When CsCl-type RbI (Pm$\bar{3}$m) is calculated with r2SCAN+rVV10, the electron effective mass is 0.30 electron masses. Experimentally, RbI (Fm-3m) has an electron mass of 0.72 m_e (polaron mass, low temperature, cyclotron resonance).
We ran DFT (r2SCAN) on AuRb$_3$H$_6$ (I4/mmm) and found that its energy above hull is 32 meV/atom, its cohesive energy is 2.16 eV/atom, its density is 3.76 g/cm³ and its formation energy with spin-orbit coupling is -0.204 eV/atom.
We ran hybrid DFT (HSE06) on Cu$_2$Sr$_2$TeSeF$_2$ (P4mm) and found that its electronic permittivity is 5.30, its refractive index is 2.30, its birefringence is 0.362, its reflectance below the gap is 0.156 and its electronic polarisability is 21.8 Å³ per formula unit.
When FeNiZn2 (P4/mmm) is calculated with DFT (r2SCAN), the plasma frequency is 5.78 eV, the rms Fermi velocity is 6.19 ×10⁵ m/s, the resistivity times mean free path is 10.7 ×10⁻¹⁶ Ω m², the lowest plasma frequency is 5.39 eV, the highest plasma frequency is 6.49 eV and the resistivity times mean free path along best axis is 9.81 ×10⁻¹⁶ Ω m².
When La$_2$GeSi$_3$ (Pmm2) is calculated with DFT (r2SCAN), the colour CIELAB (L*) is 81, the colour CIELAB (a*) is -1, the colour CIELAB (b*) is 6 and the colour CIELAB (C*) is 6.
We ran DFT (r2SCAN) on Au$_2$PdSr$_5$ (I4/mcm) and found that its plasma frequency is 2.28 eV, its rms Fermi velocity is 3.23 ×10⁵ m/s, its resistivity times mean free path is 33.4 ×10⁻¹⁶ Ω m², its lowest plasma frequency is 2.14 eV, its highest plasma frequency is 2.35 eV and its resistivity times mean free path along best axis is 31.3 ×10⁻¹⁶ Ω m².
When Cu$_4$PtPd (F$\bar{4}$3m) is calculated with DFT (r2SCAN), the wavelength (dip in reflectance) is 390 nm and the reflectance (dip in reflectance) is 54 %.
When Zn$_5$Pd$_2$Rh (I4/mmm) is calculated with DFT (r2SCAN), the mean interband ε2 from 800 to 2500 nm is 38.
When CuSrSeF (P4/nmm) (under uniaxial strain of +2% in the [110] direction) is calculated with AM05, the lowest optical phonon at the zone centre (negative if imaginary) is 37.41 cm⁻¹.
When Ti$_2$C (P$\bar{3}$m1) is calculated with DFT (r2SCAN), the absorption of a small sphere in water (400 to 700 nm) is 13 μm²/μm³ and the absorption of a small sphere in water (700 to 1350 nm) is 7.4 μm²/μm³.
When ScNiGa (Pnma) is calculated with DFT (r2SCAN), the states at the Fermi level per eV per atom of its element (Sc 3d) is 0.63, the states at the Fermi level per eV per atom of its element (Ni 3d) is 0.42, the states at the Fermi level per eV per atom of its element (Ga 4s) is 0.033 and the states at the Fermi level per eV per atom of its element (Ga 4p) is 0.50.
We ran hybrid DFT (HSE06) on SrAsH (R3m) (+1.5% biaxial strain in (0001), no Poisson relaxation) and found that its electron effective mass is 0.38 electron masses.
When a random alloy of Cu2Cd0.25Mn0.75SiSe4 (Pmn21) is calculated with DFT (r2SCAN), the mean nearest neighbour distances (Cd–Se) is 2.65 Å and the mean nearest neighbour distances (Mn–Se) is 2.55 Å.
We ran DFT (r2SCAN) on In$_5$Mg$_3$Ba$_2$ (P$\bar{4}$m2) and found that its states at the Fermi level is 0.45 per eV per atom.
We ran r2SCAN with spin–orbit coupling on Bi$_2$YO$_4$Cl (P4/mmm) and found that its undoped conductivity over relaxation time (a, 900 K) is 0.00027 ×10¹⁸ per Ω m s and its undoped conductivity over relaxation time (c, 900 K) is 0.00015 ×10¹⁸ per Ω m s.
We ran DFT (r2SCAN) on Ga$_8$IrSc$_2$ (P4/mmm) and found that its electrons per atom (filled shells, Sc 3d) is 2.1, its band centre from the Fermi level (filled shells, Sc 3d) is -2.39 eV, its electrons per atom (filled shells, Ir 5d) is 8.1, its band centre from the Fermi level (filled shells, Ir 5d) is -3.59 eV, its electrons per atom (filled shells, Ga 4s) is 1.1 and its band centre from the Fermi level (filled shells, Ga 4s) is -6.77 eV.
We ran DFT (r2SCAN) on a random alloy of Cu$_{0.492}$Au$_{0.508}$ (Fm$\bar{3}$m) and found that its mixing energy is -5.4 meV/atom, its interaction parameter is -0.022 eV per shared site, its density is 14.77 g/cm³ and its volume above Vegard's law is 3.1 %.
We ran r2SCAN+rVV10 shifted to the HSE06 gap on Ca$_5$Sb$_2$P (Pnma) and found that its computed onset above band gap is 0.21 eV, its onset of direct absorption at 10 per μm is 1.44 eV, its direct absorption at 589 nm is 9.1 per μm and its efficiency of an ideal solar cell 0.5 μm thick by direct absorption is 19.4 %.
We ran hybrid DFT (HSE06) on CsAuSe3 (C2/c) and found that its computed band gap is 1.74 eV.
We ran DFT (r2SCAN) on the BePd/diamond(110) interface and found that its interface energy is 4.31 J/m².
We ran DFT (r2SCAN) on AlPtSc (Pnma) and found that its electrons per atom (filled shells, Sc 3d) is 1.8, its band centre from the Fermi level (filled shells, Sc 3d) is -2.47 eV, its electrons per atom (filled shells, Pt 5d) is 9.0, its band centre from the Fermi level (filled shells, Pt 5d) is -4.20 eV, its electrons per atom (filled shells, Al 3p) is 2.4 and its band centre from the Fermi level (filled shells, Al 3p) is -3.41 eV.
When holes in V$_2$Mg$_4$O$_9$ (P$\bar{3}$c1) is calculated with r2SCAN with spin–orbit coupling, the Seebeck coefficient at 600 K (doping 1e+18 per cm³) is 816 μV/K, the Seebeck coefficient at 600 K (doping 1e+19 per cm³) is 618 μV/K, the Seebeck coefficient at 600 K (doping 1e+20 per cm³) is 419 μV/K and the Seebeck coefficient at 600 K (doping 1e+21 per cm³) is 223 μV/K.
When C$_4$H$_8$Cl$_2$GeO$_2$ (C2/c) is calculated with r2SCAN+rVV10, the quadrupole coupling size (O) is 11.0 MHz, the highest NQR line (O) is 3.01 MHz, the field gradient Vzz (Cl) is 14.4 ×10²¹ V/m², the field gradient's asymmetry (Cl) is 0.05, the quadrupole coupling size (Cl) is 28.4 MHz and the highest NQR line (Cl) is 14.2 MHz.
When C2H9NO6P2 (P-1) is calculated with r2SCAN+rVV10 shifted to the HSE06 gap, the refractive index at 589 nm (at 39° from c) is 1.59, the refractive index at 589 nm (at 27° from a) is 1.61 and the refractive index at 589 nm (at 46° from b) is 1.63.
When C14H13N5O2S (P-1) is calculated with r2SCAN+rVV10, the electrons per atom (filled shells, N 2p) is 3.1, the band centre from the valence band top (filled shells, N 2p) is -5.03 eV, the electrons per atom (filled shells, S 3p) is 3.9 and the band centre from the valence band top (filled shells, S 3p) is -2.64 eV.
We ran DFT (r2SCAN) on VTi$_3$GaSe$_8$ (R3m) and found that its field gradient Vzz (Ga) is 1.95 ×10²¹ V/m², its field gradient's asymmetry (Ga) is 0.00, its quadrupole coupling size (Ga) is 8.08 MHz, its highest NQR line (Ga) is 4.04 MHz, its field gradient Vzz (Ti) is 0.79 ×10²¹ V/m² and its field gradient's asymmetry (Ti) is 0.44.
We ran DFT (r2SCAN) on WLi$_2$SiN$_4$ (I$\bar{4}$) and found that its mean Bader charge (Li) is 0.89 e, its mean Bader charge (W) is 2.53 e, its mean Bader charge (Si) is 3.17 e and its mean Bader charge (N) is -1.87 e.
We ran DFT (r2SCAN) on ZnMg$_7$O$_8$ (Cm) and found that its computed widest gap near the Fermi level is 3.507 eV and its computed gap between filled and empty levels is 3.507 eV.
We ran hybrid DFT (HSE06) on a Ca substitutional on Zr adjacent to a Ca substitutional on Zr in monoclinic ZrO$_2$ (remark: the host may rearrange around Ca_Zr–Ca_Zr(0); the host may rearrange around Ca_Zr(0)) and found that its binding energy (positive if they attract) (between neutral defects) is 0.28 eV.
We ran r2SCAN+U+rVV10 on MoTl$_2$RbBr$_8$ (P2/m) and found that its field gradient Vzz (Mo) is 1.08 ×10²¹ V/m², its field gradient's asymmetry (Mo) is 0.74, its quadrupole coupling size (Mo) is 0.575 MHz and its highest NQR line (Mo) is 0.159 MHz.
We ran r2SCAN+rVV10 on HoCsSiS$_4$ (P2$_1$2$_1$2$_1$) and found that its field gradient Vzz (Cs) is 7.01 ×10²¹ V/m², its field gradient's asymmetry (Cs) is 0.30, its quadrupole coupling size (Cs) is 0.582 MHz, its highest NQR line (Cs) is 0.124 MHz, its field gradient Vzz (Si) is -1.13 ×10²¹ V/m² and its field gradient's asymmetry (Si) is 0.63.
We ran DFT (PBEsol) on AlCuS$_2$ (C2) and found that its formation energy is -0.69 eV per atom.